* Sr5CaO6 (C2/m): r2SCAN meta-GGA conventional cell volume 401.0 Å³, number of formula units Z 2
* Mn<sub>3</sub>Cr<sub>3</sub>O<sub>8</sub> (C2/m): r2SCAN+U conventional cell volume (28 atoms) 304.1 Å³
* PdIn<sub>2</sub>Ga<sub>3</sub> (P6<sub>3</sub>/mmc): r2SCAN meta-GGA conventional cell volume 227.8 Å³, number of formula units Z 2
* BaIn<sub>2</sub>SnO<sub>6</sub> (P4/mmm): MACE-MPA-0 (machine-learned potential) conventional cell volume (Z = 1) 148.7 Å³
* Ag<sub>3</sub>BrI<sub>2</sub> (P-3m1): MACE-MPA-0 (machine-learned potential) conventional cell volume 166.9 Å³, number of atoms in the cell 6
* nickel diselenide (P-3m1): rVV10 conventional cell volume 57.08 Å³, number of formula units Z 1
* Ca<sub>3</sub>PdGa<sub>5</sub> (P-62m): r2SCAN meta-GGA conventional cell volume 193.0 Å³, number of formula units Z 1
* Nb<sub>6</sub>Mo<sub>5</sub>Co (Immm): PET-OMat-S (machine-learned potential) conventional cell volume (Z = 2) 397.6 Å³